First-principles data

spin-polarised G0W0 from r2SCAN (with r2SCAN+U's spin-orbit coupling added) predicts that iron(II) sulfide in Cmc2₁ (start: r²SCAN) has an Eg (r²SCAN+G₀W₀+SOC) of 0.92 eV, a CBM spin splitting (G0W0+SOC, r²SCAN starting point) of 0.00 eV and an energy of the lowest unoccupied d level above the conduction band minimum (G0W0 on r2SCAN, with SOC) of 0.00 eV.
PBEsol+D3 gives PH2F3 in Cmcm (at 2 GPa) a lowest Γ-point phonon frequency excluding acoustic modes (imaginary reported as negative) of -29.93 cm⁻¹.
DFT-r2SCAN gives Co3Ni in P63/mmc a largest local moment of 1.94 μB, a volume magnetization μ0M of 1.67 T, a modulus of the electron spin polarization P(EF) of 48 % and an E(lowest non-FM order) − E(FM) of 122 meV per magnetic atom.
DFT-PBEsol predicts that ordered Mg₀.₅Zn₀.₅Se in P3m1 (+3% [0001] uniaxial strain) has a directional harmonic mean hole mass ⟨1/mh*⟩⁻¹ of 0.356 m_e, an E(ε) − E(0) of 5.172 meV per atom and a tension-positive uniaxial stress of 2.375 GPa.
r2SCAN+rVV10 predicts that InTe in R3m has an E_f of -0.44 eV atom⁻¹. In experiments on InTe (I4/mcm), the formation enthalpy is -17.2 kcal/mol (298 K).
DFT (LDA) predicts that trigonal Se in P3121 (+1.5% shear strain between [0001] and [1-100]) has a computed band gap Eg of 1.12 eV. Measurements on unstrained Se (P3121) find a band gap of 1.74 eV.
WC predicts that Fe2P-type Pd₂Ge has a density of states within about 0.4 eV of the Fermi energy of 0.252 states/eV per atom.
PBEsol+DMFT predicts that Ta4FeRh in P4/mcc has a largest lasting magnetic moment of any d shell in the paramagnetic regime of 0.186 μB, a maximum equal-time d-shell moment of 1.724 μB and a quasiparticle mass renormalisation of 1.088.
DFT-r2SCAN predicts that Ca(HSeO3)2·H2O in P-1 (at 300 K) has a median group velocity vg of the heat carriers of 2.2 km/s and a τ_median of heat-conducting phonons of 6.2 ps.
r2SCAN+rVV10 gives Ba₂YIn₂Bi₄ in C2/m an imaginary part of the interband dielectric function at 3 eV of 17 and an imaginary part of the interband dielectric function at 5 eV of 7.2.
r2SCAN+rVV10 gives PbTcO₄Br in C2/m a Vzz(Pb) of 17.4 ×10²¹ V/m², a η of the EFG at Pb of 0.96, a Vzz(Tc) of 2.53 ×10²¹ V/m², a η of the EFG at Tc of 0.83, a size of the Tc NMR quadrupolar coupling CQ of 7.90 MHz and a highest nuclear quadrupole resonance frequency of technetium of 1.24 MHz.
rVV10 gives TaNb₅C₃Te₆ in Cm (remark: without LO-TO splitting) a highest Γ-point phonon frequency of 537 cm⁻¹.
rVV10 gives AgH₄WNS₄ in I-4 a computed lowest direct band-gap energy E_dir of 1.845 eV.
DFT-r2SCAN predicts that Ba₅LaIn₆ in Immm has an elastic stiffness C11 of 55.1 GPa, an elastic stiffness C12 of 19.4 GPa, an elastic stiffness C13 of 9.6 GPa, an elastic stiffness C22 of 46.8 GPa, an elastic stiffness C23 of 21.3 GPa and an elastic stiffness C33 of 55.7 GPa.
r2SCAN+rVV10 gives Pm-3m NiAl(110) on Fm-3m Tl2PtCl6(110) (remark: this method failed a lab check: work of separation) a work of separation W_sep of 0.44 J/m^2.
r2SCAN+U predicts that YCoB₅O₁₀ in P2₁/c has an O 2p orbital occupancy per atom of 4.9 and a DOS-weighted average of E − E_VBM over occupied O 2p states of -3.63 eV.
DFT-r2SCAN predicts that Co4ZnSi3 in R3 has a modulus of rigidity of 122 GPa and a Young's modulus of 307 GPa.
DFT-r2SCAN gives CaPdAl₃ in Pnma a nearest-neighbour Pd–Al distance of 2.44 Å and a nearest-neighbour Ca–Pd distance of 3.11 Å.
r2SCAN+rVV10 on a learned potential's paths gives Te vacancy migration in BiSbTe₃ in P2/m (ion charge: -2, path: the easiest) a barrier height for migration of 1.16 eV.
DFT-r2SCAN predicts that the (111) face of RuIn₃ in P4₂/mnm (outermost layer In, subsurface 2 In) has a work function Φ of 4.31 eV.
PET-OMAD-S (machine-learned potential) gives CuIn2AsS2 in I-4m2 an elastic constant C44 of 30.03 GPa, a Poisson's ratio (Voigt–Reuss–Hill average) of 0.340, a longitudinal sound velocity vl (polycrystalline) of 4.286 km/s, a S-wave velocity of the polycrystalline material of 2.110 km/s and a Debye temperature from elastic constants of 247.7 K.
r2SCAN+U gives MnOF in C2/m (T = 300 K) a phononic part of the thermal conductivity of 16 W/m-K, an isotopically pure lattice thermal conductivity of 16 W/m-K, a phonon thermal conductivity for a grain size of 100 nm of 11 W/m-K, a lattice heat diffusivity of 5.4 mm²/s, an isochoric heat capacity per unit volume of 2.92 MJ/(m³ K) and a mode-heat-capacity-weighted average anharmonic linewidth as a percentage of frequency of 1.7.
DFT-r2SCAN gives Na₅PaS₅ in C2/m (T = 300 K) a median group velocity vg of the heat carriers in the most thermally resistive direction of 1.4 km/s and a κ-weighted median phonon lifetime for transport along the least conductive direction of 9.4 ps.
r2SCAN+rVV10 predicts that P-43m Cu3NbS4(100) on I-42m Cu2CdSnS4(001) has a shortest distance across the interface of 2.26 Å.